First-principles data

[PET-MAD, harmonic, on a structure that the potential relaxed and DFT didn't] AsHfLaO₆ (P1̄): upper-to-lower edge frequency ratio of the lowest phonon band gap (machine-learning potential, 1 if no gap) = 1, MLIP zero-point energy E_ZPE = 68.1 meV per atom, vibrational entropy at 298 K from a machine-learning potential = 182.7 J/(mol K)